Within r²SCAN+rVV10, amorphous Ta71Hf29 oxide (remark: a learned potential made the glass) is found to have a ⟨Z*⟩ of Hf of 5.28 e, a ⟨Z*⟩ of O of -2.49 e and a ⟨Z*⟩ of Ta of 6.11 e.
The (001) face of CsAlBr$_4$ (cesium aluminum bromide) (Pnma, orthorhombic) (Br-terminated, with Br and CsBr$_2$ beneath) was studied in r²SCAN+rVV10, where its outward relaxation of surface Br atoms relative to the slab center equals 0.11 angstrom.
Hole transport in Mg$_2$Cu$_3$SbO$_6$ (R$\bar{3}$c, rhombohedral) was studied in r²SCAN with spin–orbit coupling (remark: The undoped crystal's own electrons and holes change the coefficient by 10 μV/K or more up to 10¹⁸ per cm³ at 900 K, and the second set's often at heavier doping and lower temperature too. Those values hang on the gap, and on giving electrons and holes the same relaxation time. r2SCAN usually makes a gap too narrow. HSE06 gives these bands a gap of 2.50 eV), where its highest power factor normalised by the relaxation time at 300 K equals 38 ×10¹⁰ W/(m K² s), its highest power factor normalised by the relaxation time at 600 K equals 62 ×10¹⁰ W/(m K² s) and its highest power factor normalised by the relaxation time at 900 K equals 72 ×10¹⁰ W/(m K² s).
Within r²SCAN, AlHf$_4$GeN$_2$ (P$\bar{6}$m2, hexagonal) is found to have a ⟨ε$_2$^inter⟩ (800–2500 nm) of 36.
Within r²SCAN+rVV10, the 193Ir Mössbauer parameters of IrCaCsCl$_6$ (P312, trigonal) is found to have an isomer shift at Ir nuclei with respect to a metallic Ir absorber of -2.08 mm/s.
Sc$_3$O$_5$ (P1, triclinic) was studied in r²SCAN (remark: the magnetic order is undecided), where its largest atomic magnetic moment equals 0.42 μ_B, its μ_0M_s equals 0.02 T and its lowest energy among non-FM spin configurations, referenced to FM equals 0.0 meV per magnetic atom.
PdPtSb4 (P21/c) was studied in r²SCAN, where its NN Pd–Sb separation equals 2.69 angstrom and its NN Pt–Sb separation equals 2.70 angstrom.
Within r²SCAN, Ti$_6$RhS$_{12}$ (C2/m, monoclinic) is found to have an average QTAIM atomic volume of Rh of 14.6 Å3, an average QTAIM atomic volume of Ti of 8.8 Å3 and an average QTAIM atomic volume of S of 23.3 Å3.
Within r²SCAN+U, NaTiF4 (Pbcn) is found to have an EFG V$_{zz}$ (Na) of 1.25 ×10²¹ V/m², an asymmetry parameter η of the Na EFG tensor of 0.60, a Na quadrupolar coupling magnitude of 3.14 MHz, a frequency of the uppermost Na NQR line of 1.66 MHz, an EFG V$_{zz}$ (Ti) of 2.67 ×10²¹ V/m² and an asymmetry parameter η of the Ti EFG tensor of 0.00.
C$_4$H$_{14}$Br$_4$N$_2$Sn (P2$_1$/c, monoclinic) was studied in r²SCAN, where its r2SCAN gap without SOC equals 2.99 eV.
Within r²SCAN, Ti$_8$Ca$_3$S$_{16}$ (C2/m, monoclinic) is found to have an enthalpy of formation of -1.76 eV per atom.
Cr$_3$Ag$_8$O$_{12}$I$_2$ (P6$_3$/m, hexagonal) was studied in r²SCAN with spin–orbit coupling, where its r2SCAN band gap with spin-orbit coupling equals 1.56 eV.
Within r²SCAN, IrLi$_3$O$_3$ (Immm, orthorhombic) is found to have an enthalpy of formation of -1.51 eV per atom.
Zn$_4$AgRh (C2/m, monoclinic) was studied in r²SCAN, where its CIELAB lightness L* equals 80, its colour parameter a* equals 2, its color parameter b* equals 5 and its chroma C* equals 5.
Mg on Al's site in GaAl2N3 (Cm) (site 2a at 0.39 0 0.28, in the growth that favours it most) was studied in r²SCAN with HSE06 band edges (remark: further charges may be stable), where its charge-state 0 formation energy (E$_F$ at the VB maximum) equals 2.03 eV and its charge-state -1 formation energy (E$_F$ at the VB maximum) equals 2.88 eV.
Within r²SCAN, TlTi$_2$C MAX phase is found to have an elastic stiffness constant C$_{11}$ of 301 GPa, an elastic stiffness constant C$_{12}$ of 76.5 GPa, an elastic stiffness constant C$_{13}$ of 55.0 GPa, an elastic stiffness constant C$_{33}$ of 251 GPa and an elastic stiffness constant C$_{44}$ of 77.8 GPa.